DFT results

formula & space group & functional & remark & result \\
\hline
CaPdAuGa$_2$ & P4/nmm & DFT (r2SCAN) & - & unit cell volume 193.8 Å³; number of atoms in the cell 10 \\
GaVCGe & P3m1 & DFT (PBEsol) & doubtful & unit cell volume 121.1 Å³; number of atoms in the cell 8 \\
Ni6Ga2H & Fm-3m & DFT (r2SCAN) & - & unit cell volume (Z = 4) 361.4 Å³ \\
GdGeSn & I$\bar{4}$m2 & DFT (PBE) & - & unit cell volume 311.6 Å³; number of formula units Z 4 \\
BaSr(O$_2$)$_2$ & C2/m & DFT (r2SCAN) & - & unit cell volume 376.1 Å³; number of formula units Z 4; volume per atom 15.67 Å³ \\
cobalt(II) chloride & P$\bar{3}$m1 & r2SCAN+rVV10 & - & unit cell volume 60.84 Å³; number of atoms in the cell 3 \\
Nb$_3$W$_5$ & Im$\bar{3}$m & PET-OMat-S (machine-learned potential) & - & unit cell volume 269.8 Å³; number of atoms in the cell 16 \\
Ca$_3$Zr$_4$As$_3$ & Cmmm & DFT (r2SCAN) & - & unit cell volume (Z = 2) 499.8 Å³; volume per atom 24.99 Å³ \\
MnCdGe$_2$As$_4$ & I$\bar{4}$ & DFT (r2SCAN) & - & unit cell volume (Z = 2) 391.8 Å³ \\
SrAu$_{11}$Ge & C2/m & DFT (r2SCAN) & - & unit cell volume (26 atoms) 502.8 Å³ \\
AuSbAsCl & R3m & PET-MAD-S 1.6 (machine-learned potential) & - & unit cell volume (hexagonal axes, Z = 3) 307.5 Å³ \\
MgGa$_2$SnN$_4$ & Pmn2$_1$ & r2SCAN+rVV10 & - & unit cell volume 199.8 Å³; number of formula units Z 2; volume per atom 12.49 Å³ \\
Na$_2$PtSe$_2$ & Cmc2$_1$ & SevenNet-0 (machine-learned potential) & - & unit cell volume 466.6 Å³; number of formula units Z 4 \\
Sr$_3$PbTi$_2$O$_9$ & P4/mmm & DFT (PBE) & - & unit cell volume 200.6 Å³; number of formula units Z 1 \\
MnCo2Al4 & R-3m & DFT (r2SCAN) & - & unit cell volume (hexagonal axes, Z = 3) 277.8 Å³ \\
CsRbPuCl$_4$ & I4mm & r2SCAN+rVV10 & - & unit cell volume 509.9 Å³; number of formula units Z 2 \\